When Hf2TaWN2 (#99) is calculated with PBEsol, the softest optical mode frequency at q = 0 (negative if unstable) is 69.52 cm⁻¹.

When InB2P2As (#156) is calculated with PBEsol, the softest optical mode frequency at q = 0 (negative if unstable) is 57.70 cm⁻¹.

We ran PBEsol on W2IrCu (#25) and found that its softest optical mode frequency at q = 0 (negative if unstable) is 85.94 cm⁻¹.

When TaMo2 (P-3m1) is calculated with r²SCAN, the softest optical mode frequency at q = 0 (negative if unstable) is 166.2 cm⁻¹, the ρ_ph(300 K) in the ab plane is 4.968 micro-ohm cm, the c-axis ρ_e-ph at room temperature is 4.534 micro-ohm cm, the total EPC strength λ is 0.245 and the electron MFP at room temperature is 17.90 nm.

We ran MACE-MPA-0 (machine-learned potential) on Pt2CuAl6 (I4/mmm) (-0.75% biaxial strain in the (001) plane) and found that its softest optical mode frequency at q = 0 (negative if unstable) is 84.50 cm⁻¹.

When NbCo2Al (P4/mmm) is calculated with PBEsol, the softest optical mode frequency at q = 0 (negative if unstable) is 166.7 cm⁻¹, the ρ_ph(300 K) in the ab plane is 22.52 micro-ohm cm, the c-axis ρ_e-ph at room temperature is 18.62 micro-ohm cm, the total EPC strength λ is 1.317 and the electron MFP at room temperature is 6.635 nm.

When beta-NaN3 is calculated with PBEsol, the softest optical mode frequency at q = 0 (negative if unstable) is 126.8 cm⁻¹, the relative permittivity ε_r (electronic contribution, averaged over directions) is 2.347, the long-wavelength index of refraction (isotropic average) is 1.532 and the extraordinary minus ordinary refractive index is 0.429. Measurements on NaN3 (R-3m) find an electronic permittivity of 2.2, a refractive index of 1.52 (along c) and a size of the birefringence of 0.36 (at 589 nm).

We ran PBEsol on rutile MgF2 (#136) (under 2 GPa) and found that its softest optical mode frequency at q = 0 (negative if unstable) is 73.83 cm⁻¹, its κ_l,avg (300 K) is 20.96 W/mK, its κ_lat ⊥ c at room temperature is 17.48 W/mK, its κ_L along the c axis at room temperature is 27.91 W/mK and its average lattice thermal conductivity of the isotopically pure crystal at room temperature is 21.24 W/mK. Measurements on MgF2 (P42/mnm) at ambient pressure find a thermal conductivity of 14.6 W/(m K) (Kodak Irtran 1), a thermal conductivity of 21 W/(m K) (single crystal, in the basal plane) and a thermal conductivity of 30 W/(m K) (single crystal, along c).

When wurtzite AlN (-1.5% uniaxial strain parallel to [1-100]) is calculated with PBEsol, the softest optical mode frequency at q = 0 (negative if unstable) is 230.8 cm⁻¹, the κ_l,avg (300 K) is 321.0 W/mK, the κ_lat ⊥ c at room temperature is 334.1 W/mK, the κ_L along the c axis at room temperature is 294.6 W/mK and the average lattice thermal conductivity of the isotopically pure crystal at room temperature is 321.4 W/mK. When unstrained AlN (2H, P63mc) is measured, the thermal conductivity is 2.85 W/(cm K), or 285 W/(m K). When unstrained AlN (P63mc) is measured, the thermal conductivity is 260 W/(m K) (substrate ceramic). When unstrained AlN (hexagonal, P63mc) is measured, the thermal conductivity is 285 W/(m K).

When NbTa2C3 (#139) is calculated with PET-OMat-S (machine-learned potential), the softest optical mode frequency at q = 0 (negative if unstable) is 127.3 cm⁻¹.

When RuMo (R-3m) (on the lattice of RuRh) is calculated with PBEsol, the softest optical mode frequency at q = 0 (negative if unstable) is 132.1 cm⁻¹, the ρ_ph(300 K) in the ab plane is 9.480 micro-ohm cm, the c-axis ρ_e-ph at room temperature is 13.94 micro-ohm cm, the total EPC strength λ is 0.913 and the electron MFP at room temperature is 5.275 nm.

We ran PBEsol on AlB2-type HfB2 (P6/mmm) and found that its softest optical mode frequency at q = 0 (negative if unstable) is 450.8 cm⁻¹, its ρ_ph(300 K) in the ab plane is 4.401 micro-ohm cm, its total EPC strength λ is 0.122 and its electron MFP at room temperature is 49.19 nm. In experiments on it, the resistivity is 10 μΩ cm.

We ran PBEsol on AuAg2In (#164) and found that its softest optical mode frequency at q = 0 (negative if unstable) is 48.83 cm⁻¹, its ρ_ph(300 K) in the ab plane is 5.752 micro-ohm cm, its c-axis ρ_e-ph at room temperature is 7.030 micro-ohm cm, its total EPC strength λ is 0.336 and its electron MFP at room temperature is 15.92 nm.

When ZrPtGe (F-43m) is calculated with PW91, the softest optical mode frequency at q = 0 (negative if unstable) is 169.3 cm⁻¹, the relative permittivity ε_r (electronic contribution, averaged over directions) is 17.94, the long-wavelength index of refraction (isotropic average) is 4.236 and the extraordinary minus ordinary refractive index is 0.000.

When WMoGe (#156) is calculated with PBEsol, the softest optical mode frequency at q = 0 (negative if unstable) is 53.51 cm⁻¹.

When anti-La2O3-type Mg3Sb2 (-0.5% uniaxial strain parallel to [11-20]) is calculated with r²SCAN, the softest optical mode frequency at q = 0 (negative if unstable) is 77.23 cm⁻¹.